Q: What does DFT-r2SCAN give for the Cl(Te)–Na(Cd) pair in zinc-blende CdTe?
A: The association energy for (Cl(Te)-Na(Cd))⁰ formed from Cl(Te)⁺¹ + Na(Cd)⁻¹ (positive = bound) is 0.89 eV.

Q: What does DFT-r2SCAN give for rhombohedral Al4 Mn1 Pt2 (space group R-3m)?
A: The shear modulus of elasticity is 73 GPa and the Young's modulus is 189 GPa.